## glassy Ga₂₃Ge₂₈Se₂₂Te₂₇
r2SCAN with HSE06's shift results
remark: a learned potential made the glass
n at 1550 nm: 3.690